Compound & Space group & Method & Cell volume V (Z = 1) [Å³] \\
\hline
Ce2SnO6 & P-3m1 & PET-OMat-S (machine-learned potential) & 116.3 \\